DFT results

## BaB₃C₃ clathrate
PBE results
shear modulus μ: 171 GPa
Young's modulus E: 406 GPa

## trigonal Pd₂Na₃RbC₄ in P3m1
r2SCAN+rVV10 results
shear modulus μ: 14 GPa
Young's modulus E: 37 GPa

## Ru2Ga3 in I4/mmm, no spin
r²SCAN results
shear modulus μ: 74 GPa
Young's modulus E: 197 GPa

## tetragonal Ir₂EuGeAs in I4mm
r²SCAN results
shear modulus μ: 62 GPa
Young's modulus E: 154 GPa

## fluorite-type strontium dichloride
r²SCAN results
shear modulus μ: 15 GPa
Young's modulus E: 40 GPa
expt.: shear modulus 14.34 GPa (fluorite, 300 K, Hill average of single-crystal constants, pulse ultrasonic elastic constants)

## rhombohedral Al₅Mo₂Ti₇ in R-3m
PBE results
shear modulus μ: 52.9 GPa
Young's modulus E: 140 GPa

## orthorhombic FeTbSi₂ in Cmcm
PBE results
shear modulus μ: 79.1 GPa
Young's modulus E: 195 GPa

## orthorhombic V₃AsN in Cmcm, without spin polarization
r²SCAN results
shear modulus μ: 84 GPa
Young's modulus E: 222 GPa

## cubic TaEuN₂ in Fd-3m
r²SCAN results
shear modulus μ: 141 GPa
Young's modulus E: 348 GPa

## BaCrSi2O6 in I4/mmm
r2SCAN+rVV10 results
shear modulus μ: 31 GPa
Young's modulus E: 83 GPa

## monoclinic Na₅KO₃ in C2/m
PBE results
shear modulus μ: 17.3 GPa
Young's modulus E: 42 GPa

## orthorhombic TaCuK₂Se₄ in Fddd
r2SCAN+rVV10 results
shear modulus μ: 10 GPa
Young's modulus E: 27 GPa